Q: What does r²SCAN give for cubic TaHfSr2O6 (space group Fm-3m)?
A: The reflectivity at 450 nm is 5 %, the reflectivity at 550 nm is 1 %, the reflectivity at 633 nm is 14 % and the reflectivity at 650 nm is 15 %.

Task: estimate the HSE result for Ru ([0001] axis strained by +3%, remaining dimensions unchanged).
Answer: theoretical energy gap 0.00 eV
When unstrained Ru (hexagonal, P63/mmc) is measured, the band gap is 0 eV (a metal, no gap).

Task: estimate the HSE result for hydrogen at an interstitial site in orthorhombic ordered Ba0.75Sr0.25O (space group Cmmm).
Answer: (+/−) charge transition level above the VBM 2.75 eV and (+/−) charge transition level below the CBM 0.65 eV

Q: What does TPSS give for InCuPbS3 (space group Cmcm) (remark: doubtful: it includes the strain energy of another functional's geometry)?
A: The E_f is -0.42 eV atom⁻¹.

Q: What does r²SCAN+rVV10 give for the (0 0 1) surface of monoclinic Tl2CS3 (space group C2/c) (top layer S, then Tl)?
A: The isotropic surface stress f (tensile positive) is 0.4 N/m.

Task: estimate the r²SCAN result for the (10-11) surface of rhombohedral ZrHfCN (space group R3m) (top layer half a layer of Zr, then N).
Answer: E_vac − EF 2.68 eV

Q: What does r²SCAN+rVV10 give for orthorhombic BiSnIn2 (space group Pmmn)?
A: The ε2^inter(0.5 eV) is 124, the ε2^inter(0.75 eV) is 79, the ε2^inter(1 eV) is 63, the ε2^inter(1.25 eV) is 53, the ε2^inter(1.5 eV) is 46 and the ε2^inter(2 eV) is 27.

Task: estimate the r²SCAN result for triclinic Yb2CdO6S (space group P-1).
Answer: E_f -2.25 eV atom⁻¹